DFT results

orthorhombic NpI3Cl [Cmcm, no. 63] by r2SCAN+rVV10 => Cl 3p-band center vs. VBM (occupied states) -2.61 eV
cubic CaLaAgGe [F-43m, no. 216] by r2SCAN => density of states at the Fermi energy 0.30 per eV per atom
tetragonal KSr2VO5 [I4/mcm, no. 140] by PBEsol => rigidity modulus 41 GPa, Young's modulus (Y) 101 GPa
cubic CuAl5S8 [F-43m, no. 216] by r2SCAN => average phonon frequency of the Cu atoms 133 1/cm, average phonon frequency of the Al atoms 291 1/cm, average phonon frequency of the S atoms 279 1/cm
cubic Sc2HgTl [Fm-3m, no. 225] by r2SCAN => magnetic moment on the scandium atom 0.30 μB
monoclinic TaNbO5 [Cc, no. 9], free holes by r2SCAN + spin-orbit coupling => max. power factor/τ (T = 300 K) 13 ×10¹⁰ W/(m K² s), max. power factor/τ (T = 600 K) 28 ×10¹⁰ W/(m K² s), max. power factor/τ (T = 900 K) 36 ×10¹⁰ W/(m K² s)
monoclinic Sr5SeS4 [C2/m, no. 12], free holes by HSE06 + spin-orbit coupling => S at carrier concentration 1e+18 cm⁻³ and T = 300 K 496 uV/K, S at carrier concentration 1e+19 cm⁻³ and T = 300 K 305 uV/K, S at carrier concentration 1e+20 cm⁻³ and T = 300 K 145 uV/K, S at carrier concentration 1e+21 cm⁻³ and T = 300 K 49 uV/K
rhombohedral ZnIn4P4S [R3m, no. 160] by r2SCAN and r2SCAN+rVV10 => highest linear electro-optical (Pockels) coefficient 3.14 pm/V, largest product of the cubed refractive index and the Pockels coefficient 78.5 pm/V, highest n³r normalized by the relative permittivity in the field direction 6.80 pm/V